First-principles data

- AgGaO2 (space group Pna21), +0.5% biaxial strain in the (100) plane: TM electron band mass 0.21 m0
- orthorhombic Ag3NbS2Se2 (space group Cmm2): MN12-L electron band mass 0.67 m0
- rhombohedral Bi2PoSe2 (space group R3m), two-dimensional structure, 2 layers thick: rVV10 (remark: doubtful: the gap is so narrow that the bands may be inverted) electron band mass 0.06 m0
- rhombohedral NaScIn2F6 (space group R3m): r2SCAN electron band mass 0.49 m0